Computed values

La₂Au₅Si₃ (space group No. 72)
functional: r2SCAN
real part of the relative permittivity at 633 nm: -0.47
absorptive part ε2 of the complex permittivity for 633 nm light: 15

glassy (HfO₂)₀.₉₄₂(Ta₂O₅)₀.₀₅₈
functional: r2SCAN+rVV10
remark: a learned potential made the glass
300 K min. thermal conductivity (Cahill-Pohl): 0.90 W/(m·K)
κ_min (Cahill-Pohl, high-T limit): 0.99 W/(m·K)
vL: 4.68 km s⁻¹
transverse speed of sound: 2.40 km s⁻¹

K3Ta2NbO9 (space group Cmmm), neutral F interstitial, 30-atom cell, from the pure elements
functional: vdW-DF-cx
remark: doubtful: it includes the strain energy of another functional's geometry
E_f: 0.97 eV

BaInCrF6 (space group P3m1)
functional: r2SCAN+U
m*_DOS (electrons): 6.3 m₀
conduction-band effective DOS at 300 K: 3.9e+20 per cm³
separation between the lowest conduction band and the next one of the same spin: 0.08 eV
energy distance to the bottom of the conduction band of opposite spin: 0.83 eV
hole effective mass: 2.5 m₀
m*_DOS,h: 2.6 m₀

YSbS3 (space group P21/m), Zr on Y's site, in the growth that favours it most
functional: r2SCAN+rVV10 with HSE06 band edges
formation energy E_f of the defect with charge +1 for a Fermi level at the top of the valence band: -0.10 eV
formation energy E_f of the defect with charge 0 for a Fermi level at the top of the valence band: 1.26 eV
formation energy E_f of the defect with charge -1 for a Fermi level at the top of the valence band: 2.71 eV

CaNiSiN (space group No. 129)
functional: r2SCAN
remark: metallic, and in good metals electrons carry most of the heat
bulk-to-shear modulus ratio: 1.97
longitudinal elastic wave velocity (vl): 7.11 km s⁻¹
speed of sound (transverse waves): 3.91 km s⁻¹
mean sound velocity vm: 4.36 km s⁻¹
Debye temperature θD: 540 K
lower limit of lattice thermal conductivity: 1.4 W/(m·K)

B2 AgMg (space group No. 221)
functional: r2SCAN
near-Fermi-level density of states (DOS, window half-width ≈ 0.2 eV): 0.273 states/eV per atom
mean Fermi velocity ⟨vF⟩: 13.38 10⁵ m/s

Ca3Mg2Ag (space group Cmmm)
functional: r2SCAN
real part of the relative permittivity at 633 nm: -6.8
absorptive part ε2 of the complex permittivity for 633 nm light: 6.7

ordered SiSe₀.₅S₁.₅ (space group No. 8), Hᵢ center
functional: r2SCAN+rVV10 with HSE06 band edges
ZPL of the conduction-band-to-defect transition (initial charge state 0): 1.96 eV
reorganisation energy λ for electron capture by a centre of charge 0: 1.98 eV

Al₂Te₂Se (space group No. 44), (130)-oriented surface, top layer Al, then Te
functional: r2SCAN+rVV10
occupied surface-state energy relative to the VBM: 0.52 eV
tensile surface stress τ averaged over in-plane directions: -0.4 N/m

Pb₂SnAt₆ (space group No. 12)
functional: r2SCAN+rVV10
ΔHf: -0.50 eV per atom

Co₂MnSi (space group No. 123)
functional: PBEsol
Drude plasma energy ħω_p in the majority-spin channel: 3.7 eV
density of states at the Fermi energy in the majority spin channel: 0.33 per eV per atom
λep for majority-spin carriers: 0.24
transport EPC parameter in the majority spin channel: 0.26

Ti4Ru3Cu (space group Pmmm)
functional: r2SCAN
ΔHf: -0.62 eV per atom

CsAuTe (space group No. 51), (010)-oriented surface
functional: r2SCAN+rVV10
γ_surf: 0.33 J/m2

LiCoPdF₆ (space group No. 102)
functional: r2SCAN+U
energy above the hull (EAH): 18 meV per atom
calculated density: 4.64 g/cc

ZrCuIn₂ (space group No. 123)
functional: r2SCAN
ΔHf: -0.28 eV per atom

RbCrSnCl₆ (space group No. 149)
functional: HSE06
largest sphere-integrated Cr moment magnitude: 2.75 μB

ZrPo (space group No. 194), +1% uniaxial strain along [1-100]
functional: r2SCAN
near-Fermi-level density of states (DOS, window half-width ≈ 0.2 eV): 0.346 states/eV per atom
total energy per atom referenced to zero strain: 0.612 meV per atom
uniaxial stress (+ tensile, − compressive): 0.740 GPa

YbCd₃O₄ (space group No. 65)
functional: r2SCAN
lightness in the CIE L*a*b* color space: 33
redness (a*): -1
CIELAB b*: -11
chroma in the CIE L*a*b* colour space: 11

ordered TiGa₀.₇₅Al₀.₂₅ (space group No. 47)
functional: r2SCAN
SC transition temperature (mu star = 0.10): 0.34 K
SC transition temperature (mu star = 0.16): 0.00 K

W(110) [Im-3m]/AlP(110) [F-43m]
functional: r2SCAN+rVV10
shortest interatomic distance across the interface: 2.44 angstrom
potential step due to the interface dipole: 0.57 eV

CuAlSe₂(110) [I-42d] covered by Si(110) [Fd-3m]
functional: r2SCAN+rVV10
remark: not checked against measurements
VBO (Si relative to CuAlSe₂): 0.27 eV
CBO (Si relative to CuAlSe₂): -0.51 eV

Ba₃Sb₂ (space group No. 62)
functional: DD-r2SCANH with spin-orbit coupling
calculated energy gap: 1.22 eV

C₅H₁₀Br₂O₂ (space group No. 14)
functional: r2SCAN+rVV10
elastic stiffness C46: 3.4 GPa